Computed values

At the r²SCAN level, half-Heusler ScRhTe (remark: signs depend on the cell's orientation) shows an e14 component of the piezoelectric stress tensor of -0.25 C/m2. At the r²SCAN level, Ag2ZnIn2S5 in No. 8 (remark: signs depend on the cell's orientation) shows an e31 component of the piezoelectric stress tensor of -0.20 C/m2, an e32 component of the piezoelectric stress tensor of 0.21 C/m2, an e33 component of the piezoelectric stress tensor of -0.03 C/m2 and an e35 component of the piezoelectric stress tensor of -0.13 C/m2. At the r2SCAN and HSE06 level, Gd3AlO6 in No. 36 (remark: signs depend on the cell's orientation) shows an e15 component of the piezoelectric stress tensor of 0.31 C/m2, an e24 component of the piezoelectric stress tensor of 0.12 C/m2, an e31 component of the piezoelectric stress tensor of -0.13 C/m2, an e32 component of the piezoelectric stress tensor of -0.38 C/m2 and an e33 component of the piezoelectric stress tensor of 0.15 C/m2. At the r2SCAN+U and HSE06 level, ScCrV2O6 in No. 1 (remark: signs depend on the cell's orientation) shows an e21 component of the piezoelectric stress tensor of 0.10 C/m2, an e22 component of the piezoelectric stress tensor of 0.02 C/m2, an e23 component of the piezoelectric stress tensor of 0.08 C/m2, an e24 component of the piezoelectric stress tensor of 0.32 C/m2, an e25 component of the piezoelectric stress tensor of 0.18 C/m2 and an e26 component of the piezoelectric stress tensor of 0.47 C/m2. At the r2SCAN+rVV10 and r2SCAN level, MgInAlTe4 in I-4 (remark: signs depend on the cell's orientation) shows an e14 component of the piezoelectric stress tensor of 0.11 C/m2, an e15 component of the piezoelectric stress tensor of 0.02 C/m2, an e31 component of the piezoelectric stress tensor of -0.01 C/m2 and an e36 component of the piezoelectric stress tensor of 0.15 C/m2. At the r2SCAN and PBEsol+U level, Sr2MnHfS5 in No. 36 (remark: signs depend on the cell's orientation) shows an e15 component of the piezoelectric stress tensor of 0.28 C/m2, an e24 component of the piezoelectric stress tensor of 0.11 C/m2, an e31 component of the piezoelectric stress tensor of 0.26 C/m2, an e32 component of the piezoelectric stress tensor of 0.45 C/m2 and an e33 component of the piezoelectric stress tensor of 0.98 C/m2. According to r²SCAN, Zn4SeS3 in P-43m (remark: signs depend on the cell's orientation) has an e14 component of the piezoelectric stress tensor of -0.09 C/m2. At the r²SCAN level, Mg3CdO4 in No. 31 (remark: signs depend on the cell's orientation) shows an e15 component of the piezoelectric stress tensor of 0.42 C/m2, an e24 component of the piezoelectric stress tensor of 0.43 C/m2, an e31 component of the piezoelectric stress tensor of 0.65 C/m2, an e32 component of the piezoelectric stress tensor of 0.67 C/m2 and an e33 component of the piezoelectric stress tensor of -1.52 C/m2. At the r²SCAN level, Ca2Al2SiO7 (C2AS) in No. 4 (remark: signs depend on the cell's orientation) shows an e14 component of the piezoelectric stress tensor of -0.07 C/m2, an e16 component of the piezoelectric stress tensor of 0.05 C/m2, an e21 component of the piezoelectric stress tensor of -0.10 C/m2, an e22 component of the piezoelectric stress tensor of -0.08 C/m2, an e23 component of the piezoelectric stress tensor of -0.03 C/m2 and an e25 component of the piezoelectric stress tensor of 0.16 C/m2. According to r2SCAN+U and HSE06, CaLaFeTiO6 in Pc (remark: signs depend on the cell's orientation) has an e31 component of the piezoelectric stress tensor of -0.01 C/m2, an e32 component of the piezoelectric stress tensor of 0.02 C/m2, an e33 component of the piezoelectric stress tensor of 0.25 C/m2 and an e35 component of the piezoelectric stress tensor of -0.05 C/m2. According to r2SCAN+U and HSE06, V3Mo(PO4)6 in No. 1 (remark: signs depend on the cell's orientation) has an e31 component of the piezoelectric stress tensor of 0.22 C/m2, an e32 component of the piezoelectric stress tensor of 0.06 C/m2, an e33 component of the piezoelectric stress tensor of 0.09 C/m2, an e34 component of the piezoelectric stress tensor of 0.00 C/m2, an e35 component of the piezoelectric stress tensor of -0.07 C/m2 and an e36 component of the piezoelectric stress tensor of -0.04 C/m2. At the r²SCAN level, MgHgS2 in No. 33 (remark: signs depend on the cell's orientation) shows an e15 component of the piezoelectric stress tensor of -0.29 C/m2, an e24 component of the piezoelectric stress tensor of -0.26 C/m2, an e31 component of the piezoelectric stress tensor of -0.32 C/m2, an e32 component of the piezoelectric stress tensor of -0.31 C/m2 and an e33 component of the piezoelectric stress tensor of 0.50 C/m2. At the r²SCAN level, Zr2Pd2InSb in No. 122 (remark: signs depend on the cell's orientation) shows an e14 component of the piezoelectric stress tensor of -0.10 C/m2 and an e36 component of the piezoelectric stress tensor of -0.09 C/m2. According to r²SCAN, Ca2YBiO6 in R3 (remark: signs depend on the cell's orientation) has an e11 component of the piezoelectric stress tensor of -0.06 C/m2, an e14 component of the piezoelectric stress tensor of 0.02 C/m2, an e15 component of the piezoelectric stress tensor of 0.37 C/m2, an e22 component of the piezoelectric stress tensor of 0.05 C/m2, an e31 component of the piezoelectric stress tensor of -0.08 C/m2 and an e33 component of the piezoelectric stress tensor of 0.81 C/m2. According to r²SCAN, Ba3Ta6Si4O26 in No. 189 (remark: signs depend on the cell's orientation) has an e11 component of the piezoelectric stress tensor of -0.56 C/m2. At the r2SCAN+rVV10 and r2SCAN level, Ca4BiSbO in No. 107 (remark: signs depend on the cell's orientation) shows an e15 component of the piezoelectric stress tensor of -0.01 C/m2, an e31 component of the piezoelectric stress tensor of -0.04 C/m2 and an e33 component of the piezoelectric stress tensor of 1.61 C/m2. At the r²SCAN level, Ho2Ge2O7 pyrogermanate (remark: signs depend on the cell's orientation) shows an e14 component of the piezoelectric stress tensor of -0.09 C/m2. At the r²SCAN level, BaPdTeO6 in No. 149 (remark: signs depend on the cell's orientation) shows an e14 component of the piezoelectric stress tensor of -0.06 C/m2 and an e22 component of the piezoelectric stress tensor of -0.34 C/m2. According to r2SCAN+rVV10 and r2SCAN, Sn3GeSe4 in Pm (remark: signs depend on the cell's orientation) has an e31 component of the piezoelectric stress tensor of -0.15 C/m2, an e32 component of the piezoelectric stress tensor of -0.16 C/m2, an e33 component of the piezoelectric stress tensor of -0.40 C/m2 and an e35 component of the piezoelectric stress tensor of -0.05 C/m2. At the r2SCAN+U+rVV10 and HSE06 level, W2OF8 in P1 (remark: signs depend on the cell's orientation) shows an e31 component of the piezoelectric stress tensor of 0.09 C/m2, an e32 component of the piezoelectric stress tensor of -0.11 C/m2, an e33 component of the piezoelectric stress tensor of 0.00 C/m2, an e34 component of the piezoelectric stress tensor of -0.02 C/m2, an e35 component of the piezoelectric stress tensor of 0.03 C/m2 and an e36 component of the piezoelectric stress tensor of 0.06 C/m2. According to r²SCAN, Ta2Co2GaSb in No. 122 (remark: signs depend on the cell's orientation) has an e14 component of the piezoelectric stress tensor of 0.71 C/m2 and an e36 component of the piezoelectric stress tensor of 0.73 C/m2. At the r2SCAN+rVV10 and r2SCAN level, AgAlSe2 (silver aluminum selenide) in No. 115 (remark: signs depend on the cell's orientation) shows an e15 component of the piezoelectric stress tensor of -0.14 C/m2 and an e31 component of the piezoelectric stress tensor of -0.14 C/m2. At the r²SCAN level, zinc-blende GeSi in F-43m (remark: signs depend on the cell's orientation) shows an e14 component of the piezoelectric stress tensor of 0.04 C/m2. According to r2SCAN+U and HSE06, BaFe2O4 (barium monoferrite) in No. 36 (remark: signs depend on the cell's orientation) has an e15 component of the piezoelectric stress tensor of -0.01 C/m2, an e24 component of the piezoelectric stress tensor of 0.01 C/m2, an e31 component of the piezoelectric stress tensor of 0.06 C/m2, an e32 component of the piezoelectric stress tensor of -0.07 C/m2 and an e33 component of the piezoelectric stress tensor of 0.67 C/m2.